{"formula": "EuLuAuTe3", "sg": "P21/m", "xc": "r2SCAN+rVV10", "net magnetisation per formula unit [Bohr magnetons]": 6.98}
{"formula": "B2 CoGa", "xc": "r²SCAN", "magnetic moment [μB per formula unit]": 0.00}
{"formula": "Cu2Ni2TeO6", "sg": "C2/m", "xc": "vdW-DF-cx+U", "remark": "other calculations of this phase find no net moment", "total magnetic moment [μB per formula unit]": 3.97}
{"formula": "LiPd2Ga2", "sg": "P-3m1", "xc": "GGA-PBE", "net magnetic moment [μB per formula unit]": 0.00}
{"formula": "CuCo2O4", "sg": "I41/amd", "xc": "r2SCAN+U", "net magnetisation per formula unit [Bohr magnetons]": 0.00}
{"formula": "AgCdBeBS4", "sg": "I-4", "xc": "r2SCAN+rVV10", "net magnetisation per formula unit [Bohr magnetons]": 0.00}
{"formula": "Yb2InPb2", "sg": "P4/mbm", "xc": "r²SCAN", "net magnetisation per formula unit [Bohr magnetons]": 0.00}
{"formula": "Cu4Al20TeS31", "sg": "R3m", "xc": "r2SCAN+rVV10", "net magnetic moment [μB per formula unit]": 0.00}
{"formula": "Ni26Pt6Ge30BSb", "sg": "Pm", "xc": "r²SCAN", "magnetic moment per formula unit [μB]": 0.00}
{"formula": "vacancy-ordered double perovskite cesium hexachlorotellurate", "sg": "Fm-3m", "xc": "HSEsol", "total magnetic moment [μB per formula unit]": 0.00}
{"formula": "magnesium manganese silicate olivine", "xc": "r2SCAN+U", "net magnetic moment [μB per formula unit]": 0.00}
{"formula": "Ca3Ga2Ge3", "sg": "Pnma", "xc": "r²SCAN", "total spin moment per formula unit [μB]": 0.00}
{"formula": "beta-aluminium titanate", "xc": "r2SCANh", "magnetic moment [μB/formula unit]": 0.00}
{"formula": "NaAgBr2", "sg": "Pmmn", "xc": "r²SCAN", "total magnetic moment [μB per formula unit]": 0.00}
{"formula": "La2Ni3MnGa4", "sg": "P-4m2", "xc": "AM05", "remark": "another spin order may be lower", "total spin moment per formula unit [μB]": 2.71}
{"formula": "Zr8FeIr3", "sg": "C222", "xc": "r²SCAN", "net magnetic moment [μB/formula unit]": 0.00}
{"formula": "alpha-manganese(II) sulfide", "xc": "HSE", "remark": "in its own antiferromagnetic order", "total magnetic moment per formula unit [μB]": 0.00}
{"formula": "WVO4", "sg": "Pmn21", "xc": "r²SCAN", "remark": "another spin order may be lower", "magnetic moment per formula unit [μB]": 2.13}
{"formula": "Mg3Nb6O11", "sg": "P-3m1", "xc": "r2SCAN+rVV10", "total magnetic moment [μB per formula unit]": 0.00}
{"formula": "Ba3AlN3", "sg": "P21/c", "xc": "r²SCAN", "total spin moment [μB per formula unit]": 0.00}
{"formula": "K3CaF6", "sg": "P21/c", "xc": "r²SCAN", "magnetic moment [μB/formula unit]": 1.0}
{"formula": "Fe6O", "sg": "P-31m", "xc": "GGA-PBEsol", "remark": "another spin order may be lower", "magnetic moment [μB/formula unit]": 14.17}
{"formula": "NaBa2Ta3O9", "sg": "P-3m1", "xc": "r2SCAN+rVV10", "magnetic moment [μB/formula unit]": 0.00}
{"formula": "MnSnS4", "sg": "P2/m", "xc": "r2SCAN+rVV10", "net moment [μB/formula unit]": 0.00}
{"formula": "Li2PtSn", "sg": "F-43m", "xc": "r²SCAN", "net magnetic moment [μB/formula unit]": 0.00}
{"formula": "Lu5Co4Cu", "sg": "P4/mmm", "xc": "WC", "remark": "another spin order may be lower", "net moment [μB/formula unit]": 1.50}
{"formula": "BaCuGe2O6", "sg": "Ama2", "xc": "r²SCAN", "magnetic moment [μB/formula unit]": 0.00}
{"formula": "SrMnTeO6", "sg": "P312", "xc": "GGA-PBEsol", "remark": "other calculations of this phase find no net moment", "magnetic moment per formula unit [μB]": 3.00}
{"formula": "antimony(V) sulfide", "sg": "P21/c", "xc": "r2SCAN+rVV10", "magnetic moment [μB per formula unit]": 0.00}
{"formula": "SrVTeO6", "sg": "P-31c", "xc": "r²SCAN", "total spin moment per formula unit [μB]": 0.00}
{"formula": "BaY2Mg2C3", "sg": "P-1", "xc": "r²SCAN", "remark": "the magnetic order is undecided", "magnetic moment [μB/formula unit]": 0.10}
{"formula": "Mn5GeB2", "sg": "I4/mcm", "xc": "r²SCAN", "net moment [μB/formula unit]": 10.61}